DFT results

At the r2SCAN+U level, tetragonal Ba3FeSbO7 (I4mm) shows an ab-plane effective electron mass of 0.55 m0 and an electron effective mass along c of 2.5 m0.

According to r2SCAN+rVV10, rhombohedral ZnIn2S4 (R3m) has an ab-plane effective electron mass of 0.19 m0 and an electron effective mass along c of 0.17 m0.

According to DFT-r2SCAN, CsRbHgF6 (P3m1) has an ab-plane effective electron mass of 8.8 m0.

According to DFT-r2SCAN, rhombohedral RbBe2(BO3)F2 (R-3c) has an ab-plane effective electron mass of 0.61 m0 and an electron effective mass along c of 0.48 m0.

According to DFT-r2SCAN, monoclinic AcH2F6 (C2/m) has a b-axis electron effective mass of 16 m0, an effective electron mass at 24° to the ab-plane normal of 32 m0 and an electron m* at 5° relative to [10−1] of 41 m0.

According to r2SCAN+rVV10, K2Cu2ThTe4 (C2/m) has a b-axis electron effective mass of 0.40 m0, an effective electron mass at 2° to the c direction of 0.42 m0 and a mn* at 2° to the bc-plane normal of 4.0 m0.

At the r2SCAN+rVV10 level, orthorhombic TlPbPS4 (Pnma) shows an electron effective mass along c of 0.50 m0, a b-axis electron effective mass of 0.53 m0 and an electron mass parallel to the a-axis of 0.60 m0.

According to r2SCAN+U, monoclinic TlMn3(BO3)4 (C2) has an effective electron mass at 9° to the c direction of 0.75 m0, a b-axis electron effective mass of 0.80 m0 and a mn* at 9° to the bc-plane normal of 1.2 m0.

At the r2SCAN+rVV10 level, monoclinic C38H32As2 (C2) shows a b-axis electron effective mass of 5.2 m0, an effective electron mass at 24° to the ab-plane normal of 13 m0 and an electron m* at 2° relative to [10−1] of 14 m0.

According to DFT-r2SCAN, monoclinic TiGe2O6 (C2/c) has an effective electron mass at 3° to the c direction of 2.9 m0, a b-axis electron effective mass of 3.1 m0 and a mn* at 3° to the bc-plane normal of 3.4 m0.

At the r2SCAN+rVV10 level, triclinic C9H12Cl2NO4P (P-1) shows a conduction-band effective mass at 3° from the a axis of 2.9 m0 and an effective electron mass at 14° to the b* axis of 5.0 m0.

According to DFT-r2SCAN, rhombohedral Na4Sn2Si3O12 (R-3c) has an ab-plane effective electron mass of 0.42 m0 and an electron effective mass along c of 0.44 m0.

According to DFT-r2SCAN, orthorhombic Sr2La2O5 (Cmce) has an electron effective mass along c of 0.84 m0, a b-axis electron effective mass of 1.2 m0 and an electron mass parallel to the a-axis of 5.2 m0.

At the DFT-r2SCAN level, monoclinic Sn3GeO5 (P2_1) shows an effective electron mass at 10° to the ab-plane normal of 0.56 m0, a conduction-band effective mass at 10° from the a axis of 0.70 m0 and a b-axis electron effective mass of 1.8 m0.

According to DFT-r2SCAN, beta-NH4LiSO4 (Pna2_1) has an electron effective mass along c of 0.59 m0, a b-axis electron effective mass of 0.60 m0 and an electron mass parallel to the a-axis of 0.62 m0.

At the DFT-r2SCAN level, SrCu2(TeO3)2Cl2 (P21) shows a mn* at 8° to the bc-plane normal of 2.6 m0, a b-axis electron effective mass of 6.6 m0 and an effective electron mass at 8° to the c direction of 9.0 m0.

At the r2SCAN+U level, anapaite (Ca2Fe(PO4)2·4H2O) shows an effective electron mass along a direction 6° from [010] of 41 m0.

According to r2SCAN+U, La4Ni3O8 (I4/mmm) has an ab-plane effective electron mass of 2.4 m0 and an electron effective mass along c of 15 m0.

At the r2SCAN+rVV10 level, triclinic ZnC6H2O4N2·2H2O (P-1) shows an electron m* at 18° relative to [1−1−1] of 1.2 m0, an electron m* at 19° relative to [111] of 2.8 m0 and an electron m* at 19° relative to [01−1] of 3.2 m0.

According to DFT-r2SCAN, rhombohedral LiInSe2 (R-3m) has an ab-plane effective electron mass of 0.36 m0 and an electron effective mass along c of 0.50 m0.

According to DFT-r2SCAN, orthorhombic Sr2Mn2O4Te (Pnma) has an electron mass parallel to the a-axis of 1.2 m0, a b-axis electron effective mass of 4.2 m0 and an electron effective mass along c of 9.7 m0.

At the r2SCAN+rVV10 level, triclinic C26H24Br2CoN4O8 (P-1) shows a conduction-band effective mass at 3° from the a axis of 3.1 m0 and an effective electron mass at 10° to the b* axis of 25 m0.

At the r2SCAN+rVV10 level, orthorhombic RbCaAlTe3 (Cmcm) shows an electron mass parallel to the a-axis of 0.16 m0, an electron effective mass along c of 0.66 m0 and a b-axis electron effective mass of 1.4 m0.

According to DFT-r2SCAN, La2AcO4Br (P4/mmm) has an ab-plane effective electron mass of 0.41 m0 and an electron effective mass along c of 2.3 m0.